DFT results

r²SCAN+rVV10 gives LiNiCuZnSb2 (space group R3m) a unit cell volume (hexagonal axes, 18 atoms) of 311.0 Å³ and a volume per atom of 17.28 Å³. r2SCAN meta-GGA gives rhombohedral Co3 Si7 Y1 (space group R-3c, No. 167) a unit cell volume (hexagonal axes, Z = 6) of 873.8 Å³ and a volume per atom of 13.24 Å³. rev-vdW-DF2 gives rock-salt ScSb a unit cell volume of 203.6 Å³, a number of atoms in the cell of 8 and a volume per atom of 25.45 Å³. r²SCAN+U predicts that monoclinic Cr2 K2 O6 Sn1 (space group C2/m, No. 12) has a unit cell volume of 300.3 Å³, a number of formula units Z of 2 and a volume per atom of 13.65 Å³. DFT (PBEsol) gives tetragonal ordered HgS<sub>0.25</sub>Se<sub>0.75</sub> (space group P-4m2, No. 115) a unit cell volume of 224.9 Å³, a number of atoms in the cell of 8 and a volume per atom of 28.12 Å³. DFT (PBE) gives monoclinic Au5 In3 O4 (space group C2/m, No. 12) a unit cell volume of 481.0 Å³ and a number of atoms in the cell of 24. r²SCAN+rVV10 gives Cu3Sn2O5 (space group P21/c) a unit cell volume (Z = 8) of 914.4 Å³ and a volume per atom of 11.43 Å³. r2SCAN meta-GGA predicts that Sc4Mg3Cu (space group P4/mmm) has a unit cell volume of 175.0 Å³ and a number of formula units Z of 1. DFT (PBEsol) predicts that rhombohedral ordered GeTe<sub>0.75</sub>Se<sub>0.25</sub> (space group R3m, No. 160) has a unit cell volume (hexagonal axes, 24 atoms) of 610.6 Å³. PET-OMAD-S (machine-learned potential) gives Li2AlGaC2 (space group P-4m2) a unit cell volume (6 atoms) of 59.47 Å³. MACE-MPA-0 (machine-learned potential) gives trigonal La2 Lu1 O6 Y1 (space group P3m1, No. 156) a unit cell volume (10 atoms) of 148.8 Å³ and a volume per atom of 14.88 Å³. OFR2 predicts that cubic S1 Se1 Ta6 (space group Pm-3, No. 200) has a unit cell volume of 133.1 Å³, a number of formula units Z of 1 and a volume per atom of 16.63 Å³. r2SCAN meta-GGA predicts that tetragonal Cl1 Cs1 Li2 Te1 (space group I4mm, No. 107) has a unit cell volume (10 atoms) of 294.0 Å³. r²SCAN+rVV10 gives orthorhombic Cu1 Er1 Sr1 Te3 (space group Cmcm, No. 63) a unit cell volume (24 atoms) of 694.1 Å³. SOGGA11 gives tetragonal Ba1 Mn1 Ni1 P2 (space group I-4m2, No. 119) a unit cell volume (10 atoms) of 189.9 Å³. DFT-LDA gives In5N2As3 (space group C2) a unit cell volume (20 atoms) of 435.0 Å³. r²SCAN+rVV10 gives black P (space group Cmce) a unit cell volume of 157.8 Å³ and a number of atoms in the cell of 8. PET-MAD (a learned potential that was trained on r²SCAN), at its own relaxed structure and not DFT's predicts that tetragonal Ga1 Zr2 (space group I4/mcm, No. 140) has a unit cell volume (12 atoms) of 246.8 Å³ and a volume per atom of 20.57 Å³. r2SCAN meta-GGA gives monoclinic Ga1 N6 Sc2 Y3 (space group P2/m, No. 10) a unit cell volume (Z = 1) of 156.1 Å³. PBE+U gives rhombohedral O11 Sr1 Ta2 V2 (space group R-3m, No. 166) a unit cell volume (hexagonal axes, Z = 3) of 747.4 Å³. HSE06 hybrid DFT gives ZrTaN3 (space group Pnma) a unit cell volume (Z = 4) of 212.2 Å³. DFT (PBEsol) predicts that hexagonal La1 O3 Sc1 (space group P6<sub>3</sub>/mmc, No. 194) has a unit cell volume of 147.8 Å³ and a number of formula units Z of 2. r²SCAN+rVV10 predicts that CsLaCdTe3 (space group Cmcm) has a unit cell volume (Z = 4) of 944.2 Å³ and a volume per atom of 39.34 Å³. r2SCAN meta-GGA predicts that triclinic Li5 Nb2 O8 (space group P1, No. 1) has a unit cell volume (15 atoms) of 157.3 Å³. r²SCAN+rVV10 predicts that Zn(OH)2 (space group P212121) has a unit cell volume of 205.8 Å³ and a number of formula units Z of 4. r2SCAN meta-GGA predicts that SrP2N4 (space group P6322) has a unit cell volume (14 atoms) of 173.7 Å³ and a volume per atom of 12.41 Å³. r2SCAN meta-GGA gives Ga3PAs2 (space group Imm2) a unit cell volume of 262.5 Å³ and a number of atoms in the cell of 12. r²SCAN+rVV10 predicts that Tl2Hg3SeS3 (space group Cc) has a unit cell volume of 935.3 Å³, a number of formula units Z of 4 and a volume per atom of 25.98 Å³. r²SCAN+rVV10 predicts that Ti3Zn2Ga (space group Cmmm) has a unit cell volume (Z = 2) of 183.7 Å³. rVV10 gives tetragonal Co1 Ta2 (space group I4/mcm, No. 140) a unit cell volume (12 atoms) of 190.6 Å³ and a volume per atom of 15.88 Å³. HSE06 hybrid DFT gives monoclinic Ag1 Al4 Ba2 Mg1 (space group C2/m, No. 12) a unit cell volume of 457.7 Å³ and a number of formula units Z of 2. r²SCAN+rVV10 gives monoclinic Br1 Cl2 Pu1 (space group Cc, No. 9) a unit cell volume of 519.7 Å³, a number of atoms in the cell of 16 and a volume per atom of 32.48 Å³.